ordered Ta0.6Nb0.4 [R-3m, No. 166] by PET-OMat-S (machine-learned potential) → min. optical phonon freq. at Γ (imag. as negative) 94.08 cm^-1
cesium chloride [P6_3/mmc, No. 194] by PET-OMat-S (machine-learned potential) → min. optical phonon freq. at Γ (imag. as negative) 34.27 cm^-1
lithium orthotantalate [I-42m, No. 121], with the lattice vectors of Li3VO4 by PBEsol → min. optical phonon freq. at Γ (imag. as negative) 243.4 cm^-1, ε∞ (isotropic average) 3.249, zero-frequency electronic refractive index (directional average) 1.802, optical anisotropy Δn (ne − no) -0.014
CrGe2 [I4/mmm, No. 139] by SevenNet-0 (machine-learned potential) → min. optical phonon freq. at Γ (imag. as negative) 86.13 cm^-1
Cu2Al [C2/m, No. 12], with the lattice vectors of Ag2Al by PBEsol → min. optical phonon freq. at Γ (imag. as negative) 50.06 cm^-1
HfGeS2 [R-3m], on the lattice of HfSnS2 by r²SCAN → min. optical phonon freq. at Γ (imag. as negative) -66.54 cm^-1
Ca5NbO6 [C2/m, No. 12] by PBEsol → min. optical phonon freq. at Γ (imag. as negative) 179.1 cm^-1
InPS2Se2 [C2, No. 5] by PBEsol → min. optical phonon freq. at Γ (imag. as negative) 49.63 cm^-1
In4PAsSb2 [R3m, No. 160], pressure: 1 GPa by MACE-MPA-0+D3(BJ) (machine-learned potential) → min. optical phonon freq. at Γ (imag. as negative) 25.50 cm^-1
AuAgCl6 [R-3, No. 148], -1% equibiaxial strain in (0001) by HSE06 → min. optical phonon freq. at Γ (imag. as negative) 55.97 cm^-1
Ti4WNi3 [P4/mmm, No. 123] by PBEsol → min. optical phonon freq. at Γ (imag. as negative) 67.52 cm^-1
Au2Ni4In2BC [I4/mmm] by SevenNet-l3i5 (machine-learned potential) → min. optical phonon freq. at Γ (imag. as negative) -223.4 cm^-1